* AuBiOS [Cmme, #67]: r²SCAN unit cell volume (16 atoms) 295.0 Å³